| Crystal | Space group | Method | Lowest ω_opt(Γ) (< 0 if imaginary) [cm-1] | Average linear CTE at 300 K [×10⁻⁶ K⁻¹] | Grüneisen coefficient at a temperature of 300 K | CP(T = 300 K) [J/(mol K)] | Entropy S at T = 298.15 K [J/(mol K)] |
|---|---|---|---|---|---|---|---|
| antiperovskite Y3TlC | Pm-3m | PET-OMAD-S (machine-learned potential) | 79.77 | 7.808 | 1.102 | 115.75 | 182.70 |
| AgBiO3 (silver bismuthate) | C2/m, monoclinic | DFT (PBEsol) | 65.24 | 9.208 | 0.859 | 106.90 | 141.25 |